tetragonal SrLa2Cu2O7 (I4/mmm)
functional: DFT (r2SCAN)
remark: the crystal is unstable
O2 release energy: 1.32 eV per molecule